{"compound": "WSSe on MoSe2", "method": "HSE06 with r²SCAN's spin-orbit shift", "computed band gap of the bottom layer [eV]": 1.795, "computed band gap of the top layer [eV]": 1.904}
{"compound": "bilayer with MoTe₂ on top of MoSeTe", "method": "HSE06 with r²SCAN's spin-orbit shift", "computed band gap of the bottom layer [eV]": 1.592, "computed band gap of the top layer [eV]": 1.367}
{"compound": "bilayer with In2Se3-tet on top of ZrS₃", "method": "HSE06 with r²SCAN's spin-orbit shift", "computed band gap of the bottom layer [eV]": 2.01, "computed band gap of the top layer [eV]": 1.50}